monoclinic Zn3Te2Se (Cc) / DFT-r2SCAN (remark: no self-trapped carrier was found) / hole self-trapping energy: 0.00 eV
kotoite-type Mg3(BO3)2 / DFT-r2SCAN / hole self-trapping energy: 0.852 eV / hole polaron level depth (ε_pol − E_VBM): 2.32 eV